SrCoPd (Imma) by DFT-r2SCAN -> unit cell volume (12 atoms) 231.5 Å³
Ni₂CuIn₂ (P3m1) by DFT (LDA) -> unit cell volume (5 atoms) 74.86 Å³
BaFe₂Al₉ (P6/mmm) by DFT-r2SCAN -> unit cell volume (Z = 1) 217.1 Å³, volume per atom 18.09 Å³
Li₂ZrN₂ (P3̄m1) by DFT-r2SCAN -> unit cell volume (Z = 1) 50.50 Å³
Cd₁₅ZnSe₁₅S₁₇ (R3) by DFT-r2SCAN -> unit cell volume (hexagonal axes) 3266 Å³, number of formula units Z 3
TlAsF₄ (C2) by DFT-r2SCAN -> unit cell volume 224.5 Å³, number of atoms in the cell 12
Sc₃YAl₈ (P3m1) by DFT-r2SCAN -> unit cell volume 222.6 Å³, number of formula units Z 1, volume per atom 18.55 Å³
TaSi (Cmmm) by DFT-r2SCAN -> unit cell volume (4 atoms) 62.31 Å³, volume per atom 15.58 Å³
In4GaP5 (Imm2) by DFT-r2SCAN -> unit cell volume 491.6 Å³, number of formula units Z 2
Sr2CoGe (R3m) by r²SCAN+rVV10 -> unit cell volume (hexagonal axes) 363.7 Å³, number of formula units Z 3, volume per atom 30.30 Å³
Ga3NPAs (Cm) by DFT-PBEsol -> unit cell volume 209.7 Å³, number of formula units Z 2
K₂OsBr₆ (C2/m) by DFT-PBEsol -> unit cell volume (18 atoms) 531.9 Å³, volume per atom 29.55 Å³
AlPtCu₄ (F4̄3m) by DFT-r2SCAN -> unit cell volume 302.3 Å³, number of atoms in the cell 24
Cd₆SeS₃Te₂ (C2) by SevenNet-l3i5+D3(BJ) (machine-learned potential) -> unit cell volume 689.3 Å³, number of formula units Z 2, volume per atom 28.72 Å³
Ga₂Mo₃O₁₂ (R3̄) by DFT-r2SCAN -> unit cell volume (hexagonal axes) 1666 Å³, number of formula units Z 6, volume per atom 16.33 Å³
Zr₄GaSi (P4/mcc) by DFT-r2SCAN -> unit cell volume 238.5 Å³, number of formula units Z 2
Ho₅Tl₃ (Pnma) by DFT-r2SCAN -> unit cell volume (32 atoms) 904.6 Å³, volume per atom 28.27 Å³
zinc-blende ZnS (F-43m) by DFT-PBE -> unit cell volume 161.3 Å³, number of atoms in the cell 8
Nb10Ga7 (P-31m) by DFT-r2SCAN -> unit cell volume (17 atoms) 286.6 Å³, volume per atom 16.86 Å³
MnFe₂Ir (P4/mmm) by DFT-r2SCAN -> unit cell volume 51.40 Å³, number of atoms in the cell 4
La₂NiSiO₆ (P4/mmm) by PET-OMat-S (machine-learned potential) -> unit cell volume (10 atoms) 112.7 Å³
Ba₆Pd₂I₃Br (C2/m) by r²SCAN+rVV10 -> unit cell volume 963.1 Å³, number of formula units Z 2, volume per atom 40.13 Å³
Ag₂Ni₃Sn₂ (Cm) by MACE-MPA-0 (machine-learned potential) -> unit cell volume 240.9 Å³, number of atoms in the cell 14
Ni₂₆Zn₈N₉ (Amm2) by DFT-r2SCAN -> unit cell volume (86 atoms) 882.4 Å³, volume per atom 10.26 Å³